First-principles data

La₃CuSn₃ (C2/m) by r2SCAN => field gradient Vzz (Cu) 0.86 ×10²¹ V/m², field gradient's asymmetry (Cu) 0.20, quadrupole coupling size (Cu) 4.59 MHz, highest NQR line (Cu) 2.31 MHz
SrLuCuS3 (Cmcm) by r2SCAN => electron mass (along a) 0.35 m_e, electron mass (along b) 0.82 m_e, electron mass (along c) 0.96 m_e
LuYO₃ (P6₃/mmc) by r2SCAN => electronic permittivity 3.81, ionic permittivity 25.5, refractive index 1.95, birefringence 0.048, reflectance below the gap 0.104, electronic polarisability 8.45 Å³ per formula unit
K₂LaHoS₄ (P2/m) by r2SCAN+rVV10 => formation energy -2.19 eV per atom
TaO2I (Cmcm), at 300 K by r2SCAN+rVV10 => lattice thermal conductivity 13 W/(m K), isotopically pure lattice thermal conductivity 13 W/(m K), lattice thermal conductivity in 100 nm grains 8.6 W/(m K), lattice thermal diffusivity 7.0 mm²/s, isochoric heat capacity 1.78 MJ/(m³ K), heat capacity weighted anharmonic linewidth percent of frequency 1.6
KBa₃SiS₃ (I4̄3m) by HSE06 => theoretical band gap 1.93 eV
C₈H₁₆HgMnN₁₂S₈ (I4̄) by HSE06 => theoretical band gap 3.88 eV
V₃Al (P4/mmm), -0.8% equibiaxial strain in (100) by HSE06 (remark: without LO-TO splitting) => highest zone-center phonon frequency 342 cm⁻¹